Simulation summary

PBE+D3 run on rocksalt LaS finished: cell volume V (8 atoms) = 197.9 Å³, volume per atom = 24.73 Å³